La2Zn2O5 (Pnma, #62)
functional: HSE06
electronic permittivity: 4.12
refractive index: 2.03
birefringence: 0.026
reflectance below the gap: 0.115
electronic polarisability: 15.2 Å³ per formula unit

corundum-type Mg4Ta2O9 (P-3c1, #165)
functional: r²SCAN
electronic permittivity: 3.59
ionic permittivity: 8.33
refractive index: 1.89
birefringence: 0.019
reflectance below the gap: 0.096
electronic polarisability: 17.9 Å³ per formula unit

CsLiF2 (C2/c, #15)
functional: HSE06
electronic permittivity: 2.16
refractive index: 1.47
birefringence: 0.005
reflectance below the gap: 0.036
electronic polarisability: 4.70 Å³ per formula unit

AgGaP2S6 (C2)
functional: HSE06
electronic permittivity: 6.07
refractive index: 2.46
birefringence: 0.552
reflectance below the gap: 0.179
electronic polarisability: 30.8 Å³ per formula unit

WMoTe3Se (P-6m2, #187)
functional: r2SCAN and r2SCAN+rVV10
electronic permittivity: 14.5
ionic permittivity: 0.80
refractive index: 3.80
birefringence: 1.398
reflectance below the gap: 0.341
electronic polarisability: 28.5 Å³ per formula unit

melilite-type Ca2ZnGe2O7
functional: r²SCAN
remark: has imaginary modes
electronic permittivity: 3.13
refractive index: 1.77
birefringence: 0.007
reflectance below the gap: 0.077
electronic polarisability: 16.2 Å³ per formula unit
highest polar longitudinal frequency: 868 cm-1

ZrSe2 (R-3m)
functional: HSE06
electronic permittivity: 9.04
refractive index: 3.01
birefringence: 1.011
reflectance below the gap: 0.251
electronic polarisability: 13.7 Å³ per formula unit